We ran r2SCAN meta-GGA on the (001) surface plane of TaV4B6 in Cmmm (TaV2B2 termination above V2B4 and, on the other side, V2B4 termination above TaV2B2) and found that its mean specific surface energy is 4.27 J m-2 and its mean direction-averaged surface stress (tensile positive) is 2.1 N/m. We ran r2SCAN+rVV10 on the (001) surface plane of CeYbSe3 in Cmcm (CeSe termination above Se and, on the other side, Se termination above Yb) and found that its mean specific surface energy is 0.85 J m-2 and its mean direction-averaged surface stress (tensile positive) is -0.8 N/m. When the (110) surface plane of tetragonal MnFeAs in P4/nmm (Fe termination above MnAs and, on the other side, MnAs termination above Fe) is calculated with r2SCAN meta-GGA, the mean specific surface energy is 1.17 J m-2 and the mean direction-averaged surface stress (tensile positive) is 1.2 N/m. When the (100) surface of Co5Ni2 in C2/m (ending in Co over Ni, Co and Co and, on the other side, ending in Ni over Co and Co) is calculated with r2SCAN meta-GGA, the mean specific surface energy is 2.76 J m-2 and the mean direction-averaged surface stress (tensile positive) is 2.1 N/m. We ran r2SCAN meta-GGA on the (001) surface of SrAl2S4 in Fddd (ending in half a plane of Sr over S) and found that its mean specific surface energy is 0.56 J m-2, its filled surface-state level above Ev is 0.53 eV, its empty surface state depth below EC is 0.61 eV and its mean direction-averaged surface stress (tensile positive) is -0.3 N/m. We ran r2SCAN meta-GGA on the (110) surface plane of ScFe2 in Fd-3m (half a plane of Fe termination above ScFe) and found that its mean specific surface energy is 2.09 J m-2 and its mean direction-averaged surface stress (tensile positive) is 0.6 N/m. We ran r2SCAN meta-GGA on the (110) surface plane of Nb4CuSi in P4/mcc (2 Nb termination above Nb and, on the other side, Nb termination above CuSi) and found that its mean specific surface energy is 2.58 J m-2 and its mean direction-averaged surface stress (tensile positive) is 1.8 N/m. When the (101) surface plane of YbNi2Ge2 in I4/mmm (Yb termination above Ni and, on the other side, Ni termination above Ge) is calculated with r2SCAN meta-GGA, the mean specific surface energy is 1.48 J m-2 and the mean direction-averaged surface stress (tensile positive) is 0.5 N/m. When the (210) surface of HgCd3Te4 in P-43m (ending in Hg (out of HgCd) over half a plane of Te, half a plane of Cd and 2 Te and, on the other side, ending in half a plane of Cd over half a plane of Te, Cd (out of HgCd) and 2 Te) is calculated with r2SCAN+rVV10, the mean specific surface energy is 0.36 J m-2 and the mean direction-averaged surface stress (tensile positive) is 0.2 N/m. When the (10-10) surface plane of La3Al4Ge6 in P-3m1 (AlGe2 (out of Al2Ge3) termination above AlGe2 (out of Al2Ge3) and 3 La and, on the other side, AlGe (out of Al2Ge3) termination above AlGe (out of Al2Ge3) and 3 La) is calculated with r2SCAN meta-GGA, the mean specific surface energy is 0.93 J m-2 and the mean direction-averaged surface stress (tensile positive) is 1.2 N/m. We ran r2SCAN meta-GGA on the (101) surface plane of chalcopyrite CuBSe2 (Cu termination above Se and, on the other side, Se termination above B) and found that its mean specific surface energy is 0.48 J m-2, its empty surface state depth below EC is 0.32 eV and its mean direction-averaged surface stress (tensile positive) is -0.2 N/m. We ran r2SCAN meta-GGA on the (10-11) surface plane of Rh3ZnIn3 in R-3m (Rh2ZnIn termination above RhIn2 and, on the other side, RhIn2 termination above Rh2ZnIn) and found that its mean specific surface energy is 1.18 J m-2 and its mean direction-averaged surface stress (tensile positive) is 2.7 N/m. When the (101) surface plane of In2Sn3S7 in P21/m (Sn termination above S) is calculated with r2SCAN meta-GGA, the mean specific surface energy is 0.19 J m-2 and the mean direction-averaged surface stress (tensile positive) is 0.3 N/m. When the (10-1) surface plane of Sc4GeAs2Se in P2/m (Sc2GeAs termination above Sc2AsSe and, on the other side, Sc2AsSe termination above Sc2GeAs) is calculated with r2SCAN meta-GGA, the mean specific surface energy is 0.73 J m-2 and the mean direction-averaged surface stress (tensile positive) is 1.7 N/m. We ran r2SCAN meta-GGA on the (001) surface plane of Sr3In4Pb in Cmcm (SrPb termination above Sr and, on the other side, Sr termination above In) and found that its mean specific surface energy is 0.55 J m-2 and its mean direction-averaged surface stress (tensile positive) is 1.0 N/m. When the (001) surface plane of LaAlGe (lanthanum aluminum germanide) in I41md (Al termination above La and, on the other side, Ge termination above La) is calculated with r2SCAN meta-GGA, the mean specific surface energy is 1.37 J m-2 and the mean direction-averaged surface stress (tensile positive) is 1.9 N/m. When the (10-1) surface plane of Sn5Se4 in P21/c (Se termination above Sn, Sn and Sn and, on the other side, Se termination above Sn and Sn) is calculated with r2SCAN+rVV10, the mean specific surface energy is 0.42 J m-2 and the mean direction-averaged surface stress (tensile positive) is 0.4 N/m. We ran r2SCAN meta-GGA on the (100) surface plane of ordered NiGe0.25Si0.75 in Pm (Si termination above 2 Ni and, on the other side, Ge termination above Ni) and found that its mean specific surface energy is 2.10 J m-2 and its mean direction-averaged surface stress (tensile positive) is 2.5 N/m. We ran r2SCAN meta-GGA on the (001) surface plane of Sc8Te3 in C2/m (2 Sc termination above Te and, on the other side, Te termination above Sc and ScTe) and found that its mean specific surface energy is 0.94 J m-2 and its mean direction-averaged surface stress (tensile positive) is 0.3 N/m. When the (100) surface plane of Sr3Ir4In4 in I-43m (3 Sr termination above 2 Ir and, on the other side, 2 Ir termination above 2 In) is calculated with r2SCAN meta-GGA, the mean specific surface energy is 1.24 J m-2 and the mean direction-averaged surface stress (tensile positive) is 0.4 N/m. We ran r2SCAN meta-GGA on the (0001) surface plane of CsPb(CO3)F (cesium lead carbonate fluoride) in P-6m2 (CsF termination above PbCO3 and, on the other side, PbCO3 termination above CsF) and found that its mean specific surface energy is 0.22 J m-2, its filled surface-state level above Ev is 0.64 eV and its mean direction-averaged surface stress (tensile positive) is 0.7 N/m. When the (100) surface of V6SiSb in Pm-3 (ending in V2Sb over V and, on the other side, ending in V over V2Si) is calculated with r2SCAN meta-GGA, the mean specific surface energy is 2.25 J m-2 and the mean direction-averaged surface stress (tensile positive) is 3.1 N/m. When the (10-10) surface plane of Mg2B in P-3m1 (MgB termination above MgB and, on the other side, 2 Mg termination above MgB) is calculated with r2SCAN meta-GGA, the mean specific surface energy is 1.18 J m-2 and the mean direction-averaged surface stress (tensile positive) is 0.8 N/m. We ran r2SCAN meta-GGA on the (001) surface of Ta3W in Cmmm (ending in Ta over W and, on the other side, ending in Ta over Ta and W) and found that its mean specific surface energy is 2.62 J m-2 and its mean direction-averaged surface stress (tensile positive) is 3.6 N/m.